First-principles data

According to PBEsol+DMFT, Ru4PtAl5 (P4/mmm, no. 123) (at the lattice parameters of Co4PtAl5) has an electronic heat capacity coefficient γ of 12.94 mJ/(mol K²).
According to DFT (r2SCAN), glassy Co78P16Fe6 (remark: a learned potential made the glass) has a vibrational entropy at 300 K of 3.39 k_B per atom and a zero-point energy of 39.9 meV/atom.
According to r2SCAN, harmonic, at constant volume, Sc4As3 (I-43d, no. 220) has a harmonic heat capacity at 298 K by r2SCAN of 163.8 J/(mol K).
At the r2SCAN+U level, CuMn3O8 (R-3m, no. 166) shows an energy above hull of 176 meV/atom, a states at Fermi level of 0.03 per eV per atom, an unenhanced Sommerfeld coefficient of 0.8 mJ/(mol K²) and a density of 4.49 g/cm³.
At the r2SCAN+rVV10 level, MgZnSn2As4 (I-4) shows a vibrational entropy (50 K) of 39.2 J/(mol K), a vibrational entropy (100 K) of 104.0 J/(mol K), a vibrational entropy (200 K) of 209.6 J/(mol K), a vibrational entropy (298 K) of 282.4 J/(mol K), a vibrational entropy (600 K) of 416.8 J/(mol K) and a vibrational entropy (1000 K) of 517.6 J/(mol K).
According to DFT (r2SCAN), W2Mn5AlB2 (P4/mbm, no. 127) has an energy above hull of 133 meV/atom, a cohesive energy of 4.96 eV/atom, a states at Fermi level of 0.53 per eV per atom, an unenhanced Sommerfeld coefficient of 12.6 mJ/(mol K²), a density of 10.21 g/cm³ and a formation energy with spin-orbit coupling of -0.150 eV/atom.
At the DFT (r2SCAN) level, SrMg2Ag4Al (R-3m, no. 166) shows an energy above hull of 99 meV/atom, a cohesive energy of 2.69 eV/atom, a states at Fermi level of 0.41 per eV per atom, an unenhanced Sommerfeld coefficient of 7.76 mJ/(mol K²) and a density of 5.73 g/cm³.
According to r2SCAN+rVV10, AgFe2GaTe4 (I-42m) has a vibrational entropy (50 K) of 64.0 J/(mol K), a vibrational entropy (100 K) of 145.6 J/(mol K), a vibrational entropy (200 K) of 262.4 J/(mol K), a vibrational entropy (298 K) of 337.6 J/(mol K), a vibrational entropy (600 K) of 473.6 J/(mol K) and a vibrational entropy (1000 K) of 575.2 J/(mol K).
At the DFT (r2SCAN) level, Ba2MgReN4 (P21/m, no. 11) shows an energy above hull of 30 meV/atom, a cohesive energy of 4.95 eV/atom, a states at Fermi level of 0.45 per eV per atom, an unenhanced Sommerfeld coefficient of 8.40 mJ/(mol K²), a density of 6.59 g/cm³ and a formation energy with spin-orbit coupling of -0.883 eV/atom.
At the DFT (r2SCAN) level, InRh4S8 (F-43m) shows an energy above hull of 46 meV/atom, a cohesive energy of 4.27 eV/atom, a states at Fermi level of 0.70 per eV per atom, an unenhanced Sommerfeld coefficient of 21.4 mJ/(mol K²) and a density of 5.05 g/cm³.
At the DFT (r2SCAN) level, ZnC4O4·2H2O (C2/c, no. 15) shows a vibrational entropy (50 K) of 20 J/(mol K), a vibrational entropy (100 K) of 66 J/(mol K), a vibrational entropy (200 K) of 154 J/(mol K), a vibrational entropy (298 K) of 226 J/(mol K), a vibrational entropy (600 K) of 394 J/(mol K) and a vibrational entropy (1000 K) of 544 J/(mol K).
According to PBEsol+DMFT, Co2B (I4/mcm, no. 140) has an electronic heat capacity coefficient γ of 31.38 mJ/(mol K²). Experiment gives it a Sommerfeld coefficient of 13.401 mJ/(mol K²).